titanium disilicide (TiSi$_2$) (Fm$\bar{3}$m, no. 225); PET-OMat-S (machine-learned potential); volume of the conventional unit cell (Z = 4) 209.3 Å³; volume per atom 17.45 Å³
AlB3 (R-3m); DFT (r2SCAN); volume of the conventional unit cell (hexagonal axes, Z = 6) 217.0 Å³
rubidium niobate (RbNbO$_3$) (P4mm, no. 99); DFT (r2SCAN); volume of the conventional unit cell (Z = 1) 81.05 Å³
LiMgPdSn (F$\bar{4}$3m, no. 216); DFT (PBEsol); volume of the conventional unit cell 265.6 Å³; number of formula units Z 4
MgAl2Se4 (Fd-3m); hybrid DFT (HSE06); volume of the conventional unit cell (Z = 8) 1241 Å³
BaHP (R3m, no. 160); PET-MAD-S 1.6 (machine-learned potential); volume of the conventional unit cell (hexagonal axes) 220.2 Å³; number of atoms in the cell 9
IrRuTi$_2$ (Fm$\bar{3}$m, no. 225); DFT (PBEsol); volume of the conventional unit cell 229.3 Å³; number of atoms in the cell 16
BiFe$_2$LaO$_6$ (R32, no. 155); MACE-MPA-0 (machine-learned potential); volume of the conventional unit cell (hexagonal axes, 30 atoms) 375.0 Å³; volume per atom 12.50 Å³